First-principles data

tetragonal BeZnTe$_2$ (space group P$\bar{4}$m2), -0.8% [110] uniaxial strain
functional: PET-OMat-S (machine-learned potential)
average lattice thermal conductivity at 300 K: 17.51 W m-1 K-1
lattice thermal conductivity perpendicular to the c axis at 300 K: 18.62 W m-1 K-1
κ$_L$ along the c axis at 300 K: 15.28 W m-1 K-1
mean κ$_{lat}$ of the monoisotopic crystal at T = 300 K: 18.99 W m-1 K-1

trigonal YMg$_3$Al$_8$ (space group P3m1)
functional: DFT (r2SCAN)
plasma frequency: 4.37 eV
r.m.s. Fermi speed: 6.77 ×10⁵ m/s
resistivity–mean free path product (ρλ): 18.6 ×10⁻¹⁶ Ω m²
minimum plasma frequency: 3.54 eV
largest intraband plasma frequency: 4.73 eV
ρλ product along the best axis: 16.2 ×10⁻¹⁶ Ω m²

orthorhombic C$_8$H$_5$F$_6$NO$_4$S$_2$ (space group Fdd2)
functional: r2SCAN+rVV10
ΔH$_f$: -0.75 eV/atom

monoclinic Sc$_2$PdO (space group C2/m)
functional: DFT (r2SCAN)
CIE 1976 lightness: 69
a*: 5
CIELAB b*: 9
CIELAB chroma: 10